{"compound": "MgInSb", "space_group": "Pnma, No. 62", "method": "r²SCAN+rVV10", "density of states effective mass for electrons [m0]": 0.61, "conduction band effective density of states N_c at 300 K [per cm³]": 1.2e+19, "splitting between the lowest and second-lowest conduction bands [eV]": 0.00, "effective mass (holes) [m0]": 0.27, "hole DOS effective mass [m0]": 1.2, "effective density of states at the valence band edge at 300 K [per cm³]": 3.2e+19}